Simulation summary

When intermetallic BaSrZn₂Bi₄ (I4mm) is calculated with r2SCAN+rVV10, the number of electrons in occupied 6p states per Bi atom is 4.1 and the occupied Bi 6p band centre relative to EF is -2.30 eV.
We ran r2SCAN meta-GGA on foordite tin niobate and found that its density of states effective mass for electrons is 5.4 m₀, its Nc at 300 K is 3.2e+20 cm^-3, its energy separation to the next conduction band is 0.09 eV, its hole effective mass is 1.1 m₀, its density of states effective mass of holes is 1.8 m₀ and its effective valence band density of states (300 K) is 5.9e+19 cm^-3.
When P63/mmc InSe(0001) on P2/c GdTaO4(010) is calculated with r2SCAN+rVV10, the work of separation per unit area is 0.33 J/m², the minimum atom–atom distance between film and substrate is 2.99 Å and the interface dipole barrier is -0.20 eV.
We ran r2SCAN with HSE06 band edges on C on O's site in YOF (P21/c) (remark: further charges may be stable) and found that its (4+/2+) CTL above the VBM is 2.35 eV, its (4+/2+) CTL below the CBM is 4.31 eV, its (2+/1+) CTL above the VBM is 2.78 eV, its (2+/1+) CTL below the CBM is 3.88 eV, its (1+/0) CTL above the VBM is 3.06 eV and its (1+/0) CTL below the CBM is 3.60 eV.
We ran r2SCAN meta-GGA on Mn₂CoB₂ (manganese cobalt boride) (Cmmm) and found that its G-modulus is 162 GPa and its Young's modulus E is 391 GPa.
When vanadium(IV) selenide (Pbca) (at the lattice parameters of HfSe₂) is calculated with HSE06 hybrid DFT, the max. atomic spin moment ms is 1.997 μ_B.
We ran r2SCAN meta-GGA on the (201) surface of SmNiB4 (Cmmm) (no spin) and found that its workfunction is 3.49 eV.
When the 119Sn Mössbauer parameters of SnSiSe₃ (P3̄1m) is calculated with r2SCAN+rVV10, the Sn isomer shift δ (vs. CaSnO₃ or SnO₂) is 2.96 mm/s, the quadrupole splitting (QS) at the Sn site is -0.02 mm/s, the Vzz at the Sn nucleus is 0.25 ×10²¹ V/m² and the EFG asymmetry (Sn) is 0.00.
We ran DFT (PBEsol) on W2TaAl (P42/mmc) and found that its atomic volume is 15.7 Å3/atom.
When intermetallic Mg₃Au₄In₇ (C2/m) is calculated with r2SCAN meta-GGA, the elastic modulus c44 is 13.3 GPa, the elastic modulus c55 is 15.4 GPa, the elastic modulus c66 is 13.2 GPa, the elastic modulus c15 is -3.0 GPa, the elastic modulus c25 is 0.2 GPa and the elastic modulus c35 is -7.7 GPa.
We ran r2SCAN+rVV10 on Pd₃VTe₄ (palladium vanadium telluride) (P4̄3m) and found that its Im ε_inter at ħω = 0.5 eV is 47, its Im ε_inter at ħω = 0.75 eV is 18, its Im ε_inter at ħω = 1 eV is 18, its Im ε_inter at ħω = 1.25 eV is 25, its Im ε_inter at ħω = 1.5 eV is 16 and its Im ε_inter at ħω = 2 eV is 8.3.
When Cu₂Ga₂TeS₃ (C2) is calculated with r2SCAN meta-GGA, the calculated band gap is 0.98 eV.
We ran r2SCAN+U, with HSE06's ε∞ on Mn₃WO₆ (manganese tungsten oxide) (R3̄) and found that its ω_max(Γ) with LO–TO splitting is 806 cm⁻¹ and its birefringence Δn at zero frequency is 1.348.
We ran r2SCAN meta-GGA on La₂B₅ (lanthanum boride) (C2/c) and found that its 5d-projected local density of states at the Fermi level per eV per lanthanum atom is 0.49, its 4f-projected local density of states at the Fermi level per eV per lanthanum atom is 0.075 and its 2p-projected local density of states at the Fermi level per eV per boron atom is 0.11.
When intermetallic Hf₄Ta₄MnFe₇ (P4̄3m) is calculated with SevenNet-l3i5 (machine-learned potential) (remark: without LO-TO splitting), the highest optical phonon frequency at Γ is 253 cm⁻¹.
We ran r2SCAN meta-GGA on a neutral N vacancy in ScAl7N8 (Cm) (site 4b at 0.03 0.26 0.18, N-rich) and found that its formation energy without structural relaxation is 5.55 eV and its change in net magnetic moment is 1 μ_B.
We ran HISS+SOC on Li2GeI4 (C2/m) (on the lattice of Li2SnI4) and found that its calculated band gap is 2.98 eV.
We ran r2SCAN meta-GGA on NiAuSb₄ (nickel gold antimonide) (P2₁/c) and found that its formation enthalpy is -0.12 eV/atom.
We ran r2SCAN+rVV10 with HSE06 band edges on a rhombohedral Al₂O₃ (112̄3)/orthorhombic RbO (013) heterostructure, coincidence cell 3 and found that its valence-band offset (Al₂O₃ minus RbO) is -3.04 eV and its conduction-band offset (Al₂O₃ minus RbO) is 1.66 eV.
We ran HSE06 hybrid DFT on Ti3CrN4 (R-3m) and found that its density of states N(E) averaged over approximately EF ± 0.2 eV is 0.241 states/eV per atom, its spin polarisation of the electronic states near the Fermi level is -31.16 % and its max. atomic spin moment ms is 2.406 μ_B.
When Mn₃AlB (manganese aluminum boride) (Pm3̄m) is calculated with r2SCAN meta-GGA, the compression modulus is 98 GPa.
We ran HSEsol on Zn₃₀OTe₂₄S₅ (P1) and found that its net spin moment is 0.00 μB per atom.
We ran r2SCAN meta-GGA on Ba2CuO2Se (P4/mmm) (at 600 K) and found that its a-axis κph within one 100 nm crystallite is 2.1 W/(m K), its lattice thermal conductivity along the b axis within a single 100 nm grain is 2.1 W/(m K) and its c-axis lattice thermal conductivity of a single 100 nm grain is 0.92 W/(m K).
When a (0 1 0)-oriented surface of Ti₂VN₃ (titanium vanadium nitride) (Pnma) is calculated with r2SCAN meta-GGA, the surface energy γ is 1.49 J/m².
We ran r2SCAN+U on BaYCoMnO₅ (Cm) (remark: without LO-TO splitting) and found that its highest optical phonon frequency at Γ is 540 cm⁻¹.
We ran r2SCAN meta-GGA on a BaAg₂CuV₂O₈(0 0 1) slab (P1̄) (outermost layer half a plane of Cu, subsurface O, O, Ag, O, V, O and Ba, from the bulk band edges) and found that its E_vac − E_CBM is 4.78 eV.
We ran DFT (PBEsol) on intermetallic TaNi₂ (Cmmm) and found that its softest optical mode frequency at q = 0 (negative if unstable) is 98.16 cm⁻¹.
We ran r2SCAN with HSE06 band edges on CaAl2 on SiGe(001) (remark: this method failed its lab check) and found that its electron Schottky barrier is 0.53 eV and its hole Schottky barrier is 0.51 eV.
We ran HSE06 hybrid DFT on K₃Sc₂UTe₆ (potassium scandium uranium telluride) (C2/m) and found that its calculated minimum vertical gap between the valence and conduction bands is 1.30 eV.
We ran r2SCAN meta-GGA on LaMg2Cu9 (P63/mmc) and found that its Im ε_inter at ħω = 0.5 eV is 162, its Im ε_inter at ħω = 0.75 eV is 85, its Im ε_inter at ħω = 1 eV is 48, its Im ε_inter at ħω = 1.25 eV is 29, its Im ε_inter at ħω = 1.5 eV is 17 and its Im ε_inter at ħω = 2 eV is 9.7.
When intermetallic ReRh₂ (Cmcm) (+2% (010) biaxial strain) is calculated with DFT (PBEsol), the softest optical mode frequency at q = 0 (negative if unstable) is 104.2 cm⁻¹.
We ran r2SCAN meta-GGA on intermetallic SrCaPtAg (F4̄3m) and found that its Im ε_inter at ħω = 0.5 eV is 16, its Im ε_inter at ħω = 0.75 eV is 6.5, its Im ε_inter at ħω = 1 eV is 7.3, its Im ε_inter at ħω = 1.25 eV is 9.9, its Im ε_inter at ħω = 1.5 eV is 15 and its Im ε_inter at ħω = 2 eV is 14.